First-principles data

Within r2SCAN+rVV10, RuIr₃In₄ intermetallic in Im3̄m, No. 229 is found to have a unit cell volume (Z = 2) of 263.0 Å³.
Cs₂MnF₅ (cesium manganese fluoride) in P4/mmm, No. 123 was studied in r2SCAN+U, where its unit cell volume (Z = 1) equals 173.7 Å³ and its volume per atom equals 21.71 Å³.
Pt₅Cu intermetallic in P6̄2m, No. 189 was studied in DFT (PBEsol), where its unit cell volume equals 87.48 Å³ and its number of atoms in the cell equals 6.
CaTiCl₆ (calcium titanium chloride) in R3̄, No. 148 was studied in PET-OMat-S (machine-learned potential), where its unit cell volume (hexagonal axes) equals 641.3 Å³ and its number of atoms in the cell equals 24.
Within optB88-vdW, HfSi₂GeO₈ in Cmm2, No. 35 is found to have a unit cell volume (24 atoms) of 228.8 Å³ and a volume per atom of 9.535 Å³.
Within r2SCAN+rVV10, dilithium tetrachlorozincate in I4̄2m, No. 121 is found to have a unit cell volume of 312.3 Å³ and a number of atoms in the cell of 14.
Mg₄As₂S in P6̄m2, No. 187 was studied in PBEsol+SOC, where its unit cell volume equals 181.8 Å³, its number of atoms in the cell equals 7 and its volume per atom equals 25.97 Å³.
Within AM05, Mg4La2PtZn in Amm2 is found to have a unit cell volume of 370.7 Å³ and a number of formula units Z of 2.
Within r2SCAN meta-GGA, ScTi₂Al₅ intermetallic in P4/mmm, No. 123 is found to have a unit cell volume (8 atoms) of 133.9 Å³.
Na₂BaSnTe₄ (sodium barium tin telluride) in I4̄2m, No. 121 was studied in r2SCAN meta-GGA, where its unit cell volume (Z = 2) equals 548.6 Å³.
PbAc₄Se₃ (lead actinium selenide) in I4/mmm, No. 139 was studied in r2SCAN+rVV10, where its unit cell volume (Z = 2) equals 538.7 Å³ and its volume per atom equals 33.67 Å³.
Within r2SCAN meta-GGA, BaLaCu2O6 in P4/mmm is found to have a unit cell volume of 117.6 Å³ and a number of atoms in the cell of 10.
Within WC, Mg₂ZnAl₃Sb₃Te₃ in Cm, No. 8 is found to have a unit cell volume of 742.4 Å³ and a number of atoms in the cell of 24.
Within HSE06 hybrid DFT, Ba2SH2 in I4/mmm is found to have a unit cell volume (10 atoms) of 227.9 Å³ and a volume per atom of 22.79 Å³.
NH4Fe(SO4)2 in R3 was studied in r2SCAN+U+rVV10, where its unit cell volume (hexagonal axes, Z = 3) equals 472.8 Å³.
Within r2SCAN+U, KCoO₂ (potassium cobalt oxide) in P6₃/mmc, No. 194 is found to have a unit cell volume (8 atoms) of 88.00 Å³.